## CuPS (Pnma)
r2SCAN meta-GGA results
daylight transmittance at a film thickness of 10 nm: 48 %
−ε1/ε2 at 633 nm: 0.00
reflectivity R(λ = 633 nm): 33 %
ΔR between polarizations at 633 nm: 10 points
imaginary part of the interband dielectric function averaged over 800–2500 nm: 2.2
volume-normalized absorption cross-section of a small spherical particle in water, averaged over λ = 700–1350 nm: 1.7 μm² per μm³